molybdenum diselenide (P-6m2) / r²SCAN+rVV10 / volume of the conventional unit cell (Z = 2) 123.9 Å³
Cs2KRhCl6 (Fm-3m) / r²SCAN / volume of the conventional unit cell 1207 Å³ / number of atoms in the cell 40
N2S3Cl (Pbca) / HSE06+D3 / volume of the conventional unit cell (48 atoms) 896.2 Å³
Cu3Sr (R-3m) / PET-OMat-S (machine-learned potential) / volume of the conventional unit cell (hexagonal axes, 12 atoms) 240.1 Å³ / volume per atom 20.01 Å³
Au2LuSi2 (I4/mmm) / r²SCAN / volume of the conventional unit cell (Z = 2) 179.9 Å³
Ta2MgK2O7 (R-3m) / r²SCAN / volume of the conventional unit cell (hexagonal axes) 697.0 Å³ / number of formula units Z 3
SrAs2O6 (P-31m) / r²SCAN / volume of the conventional unit cell (9 atoms) 112.5 Å³
Cu3Au-type InNi3 / rVV10 / volume of the conventional unit cell 53.31 Å³ / number of atoms in the cell 4
ScBi (Fm-3m) / PET-OMat-S (machine-learned potential) / volume of the conventional unit cell (Z = 4) 220.4 Å³
3R-copper indium oxide / HSE06 / volume of the conventional unit cell (hexagonal axes, 12 atoms) 164.5 Å³
SnZrSe2Te2 (Cm) / r²SCAN+D3(BJ) / volume of the conventional unit cell (Z = 2) 354.8 Å³ / volume per atom 29.57 Å³
MoTaBa2O6 (Fm-3m) / r²SCAN+U / volume of the conventional unit cell 558.0 Å³ / number of formula units Z 4 / volume per atom 13.95 Å³
Al2InNAs2 (I-4m2) / LDA / volume of the conventional unit cell (12 atoms) 223.1 Å³
PtAu (Pm-3m) / PET-MAD-S 1.6 (machine-learned potential) / volume of the conventional unit cell 33.18 Å³ / number of formula units Z 1
CoTiSn (P63/mmc) / PBE / volume of the conventional unit cell (Z = 2) 94.08 Å³ / volume per atom 15.68 Å³
CaY2SnC (P4/mmm) / r²SCAN / volume of the conventional unit cell (5 atoms) 118.8 Å³
NpOsSi (Pnma) / r²SCAN / volume of the conventional unit cell (Z = 4) 214.1 Å³
WNb2Ge6 (C222) / PET-OMAD-S (machine-learned potential) / volume of the conventional unit cell (18 atoms) 279.3 Å³
GaSrB2O6 (R-3) / r²SCAN / volume of the conventional unit cell (hexagonal axes) 339.7 Å³ / number of atoms in the cell 30 / volume per atom 11.32 Å³
Ba2PbZr3O9 (P4/mmm) / PBEsol / volume of the conventional unit cell (Z = 1) 217.2 Å³ / volume per atom 14.48 Å³
Sc3InBN5 (R3m) / PBE / volume of the conventional unit cell (hexagonal axes, Z = 3) 319.0 Å³ / volume per atom 10.63 Å³
Mn7C3 (P63mc) / r²SCAN / volume of the conventional unit cell 196.6 Å³ / number of atoms in the cell 20 / volume per atom 9.830 Å³
NbFeBr6 (P-1) / r²SCAN+U / volume of the conventional unit cell 220.8 Å³ / number of atoms in the cell 8
Ba2RbCsCl6 (P4/mmm) / PET-OMAD-S+D3(BJ) (machine-learned potential) / volume of the conventional unit cell 401.8 Å³ / number of formula units Z 1